Calculated properties

| crystal | symmetry | theory | remark | result |
|---|---|---|---|---|
| Li3AgC4 | C2/m | r²SCAN | - | total magnetic moment 0.00 μB per formula unit |
| Cs2CaSi4 | P21/m | r²SCAN | - | magnetic moment 0.00 μB/formula unit |
| EuZn2GaGe | P4/nmm | PBE+U | another spin order may be lower | net magnetic moment 7.02 μB per formula unit |
| titanium aluminum carbide 312 MAX phase | - | GGA-PBEsol | - | total spin moment 0.00 μB per formula unit |
| RuAgF6 | P-31c | r2SCANh | other calculations of this phase find no net moment | total magnetic moment per formula unit 3.00 μB |
| Ag8In7ZrTe8Se8 | C2 | r2SCAN+rVV10 | the magnetic order is undecided | magnetic moment 0.94 μB/formula unit |
| 2H-TaS2 | P63/mmc | vdW-DF3-opt2 | - | total spin moment per formula unit 0.00 μB |
| Li2ReF6 | P42/mnm | r²SCAN | - | magnetic moment 0.00 μB per formula unit |
| Cu3ScS3 | R-3 | HSE | - | total spin moment per formula unit 0.00 μB |
| Co3Cu | C2/m | LAK | another spin order may be lower | magnetic moment 5.44 μB per formula unit |
| MoAu8 | I4/mmm | HSE | another spin order may be lower | net magnetic moment 4.11 μB per formula unit |
| Nb3Ir5 | Cmmm | r²SCAN | the magnetic order is undecided | magnetic moment 0.00 μB/formula unit |
| K2CoMn2S4 | C222 | GGA-PBE | - | magnetic moment 0.00 μB/formula unit |
| InMnZrF7 | Cmcm | PBE+U | other calculations of this phase find no net moment | magnetic moment per formula unit 5.0 μB |
| neptunium triiodide (NpI3) | P63/m | r²SCAN | not the ground state | magnetic moment per formula unit 4.0 μB |
| Bi2GeTe4 | R-3m | r2SCAN+D4 | - | total magnetic moment per formula unit 0.00 μB |
| antiperovskite La3AlC | - | r²SCAN | - | net moment 0.00 μB/formula unit |
| Zr2Ru4PbSn | P4/mmm | r²SCAN | - | magnetic moment 0.00 μB/formula unit |
| PF5 | P63/mmc | r2SCAN+D3 | - | net magnetic moment 0.00 μB per formula unit |
| CsDySb2Te5 | Pnma | r²SCAN | 4f moments left out | net moment 0.00 μB per formula unit |
| CoPd2Se2 | Ibam | r²SCAN | - | total magnetic moment 0.00 μB per formula unit |
| ScIn2N3 | I4/mmm | r²SCAN | - | magnetic moment 0.00 μB/formula unit |
| W4MnFeB4 | P4/m | r²SCAN | - | total magnetic moment 0.00 μB per formula unit |
| Tl3TaS4 | I-43m | rev-vdW-DF2 | - | total spin moment 0.00 μB per formula unit |